DFT results

Task: estimate the r²SCAN result for RaPbDyTaO6 (P21/c) (temperature: 300).
Answer: r2SCAN-BTE phonon thermal conductivity at 300 K, maximised over all directions 1.54 W/m-K, isotope-pure κph at T = 300 K, averaged over directions (BTE, r2SCAN) 1.33 W/m-K, four-phonon contribution to the total scattering rate of heat-carrying phonons at 300 K (BTE, r2SCAN) 11.9 %, cutoff MFP giving half of the total lattice thermal conductivity at 300 K by the BTE with the r2SCAN meta-GGA 10.9 nm, lattice thermal conductivity along the a axis at 300 K from the Boltzmann transport equation with r2SCAN 1.44 W/m-K and lattice contribution to the thermal conductivity along b at 300 K (Boltzmann transport, r2SCAN meta-GGA) 1.29 W/m-K

Task: estimate the r²SCAN result for Sr6CaSnB6O18 (R-3).
Answer: r2SCAN-BTE phonon thermal conductivity at 300 K, maximised over all directions 1.90 W/m-K